Simulation summary

We ran r²SCAN on IrAsO₄ [C2/c] and found that its volume of the conventional unit cell (24 atoms) is 284.6 Å³.

We ran SevenNet-0 (machine-learned potential) on SmNi2Sb2 [I4/mmm] (remark: not the ground state) and found that its cell volume V (Z = 2) is 200.7 Å³.

When SrLaPt₂Ga₂ [P-3m1] is calculated with SOGGA, the conventional cell volume is 134.9 Å³ and the number of formula units Z is 1.

We ran GGA-PBEsol on MgTiO3 [I4/mcm] and found that its volume of the unit cell is 206.7 Å³, its number of formula units Z is 4 and its volume per atom is 10.33 Å³.

When AuAg2In [P-3m1] is calculated with GGA-PBEsol, the volume of the conventional unit cell (Z = 1) is 72.82 Å³.

When Cd3CoO4 [Pm-3m] is calculated with GGA-PBEsol (remark: not the ground state), the unit-cell volume (Z = 1) is 97.93 Å³.

When Hf2Zr3C5 [R-3m] is calculated with GGA-PBEsol, the unit cell volume (hexagonal axes) is 375.8 Å³ and the number of atoms in the cell is 30.

We ran HSE06+D3 on CsTmZnTe₃ [Cmcm] and found that its unit-cell volume (Z = 4) is 795.1 Å³.

We ran r²SCAN on Cd4Te3S [R3m] and found that its unit cell volume (hexagonal axes) is 783.1 Å³ and its number of atoms in the cell is 24.

We ran DFT-LDA on HfZrBr₇Cl [P1] and found that its volume of the conventional unit cell is 290.4 Å³ and its number of formula units Z is 1.

We ran GGA-PBEsol on CoInGe [P4/nmm] and found that its volume of the unit cell is 97.18 Å³, its number of formula units Z is 2 and its volume per atom is 16.20 Å³.

We ran r²SCAN+rVV10 on C₉H₅N [P-1] and found that its unit cell volume (30 atoms) is 321.6 Å³.